DFT results

| crystal | space group | theory | total magnetic moment per formula unit [μB] |
|---|---|---|---|
| Zr6MnBi2 | P-62m | r2SCAN | 0.00 |